First-principles data

r2SCAN gives Ca5Ag4Al (P4/mmm) a width of hyperbolic range of 0.00 eV and a mean interband ε2 from 800 to 2500 nm of 17.
r2SCAN predicts that La2PtCuGe2 (#187) has a width of hyperbolic range of 0.00 eV and a mean interband ε2 from 800 to 2500 nm of 35.
r2SCAN predicts that YbZr4S8 (#166) has a width of hyperbolic range of 0.07 eV and a mean interband ε2 from 800 to 2500 nm of 6.4.
r2SCAN gives SrAgGa2 (Cmcm) a width of hyperbolic range of 0.00 eV and a mean interband ε2 from 800 to 2500 nm of 36.
r2SCAN gives Y2TiPt3Ga4 (#115) a width of hyperbolic range of 0.00 eV and a mean interband ε2 from 800 to 2500 nm of 36.
r2SCAN predicts that Ca2RhIr3Ge4 (#115) has a width of hyperbolic range of 0.00 eV and a mean interband ε2 from 800 to 2500 nm of 41.
r2SCAN gives Ni2ZnAl2 (P-3m1) a width of hyperbolic range of 0.00 eV and a mean interband ε2 from 800 to 2500 nm of 20.
r2SCAN predicts that CaMg2Cu3 (#194) has a width of hyperbolic range of 0.00 eV and a mean interband ε2 from 800 to 2500 nm of 47.
r2SCAN predicts that ZrPd5Pt2 (#55) has a width of hyperbolic range of 0.00 eV and a mean interband ε2 from 800 to 2500 nm of 57.
r2SCAN predicts that Ag5Zn6Ga (#71) has a width of hyperbolic range of 0.00 eV and a mean interband ε2 from 800 to 2500 nm of 43.
r²SCAN+rVV10 predicts that Ba2AuTe2F2 (#115) has a width of hyperbolic range of 0.78 eV and a mean interband ε2 from 800 to 2500 nm of 0.40.
r2SCAN gives ScNi12B6 (#166) a width of hyperbolic range of 0.00 eV and a mean interband ε2 from 800 to 2500 nm of 44.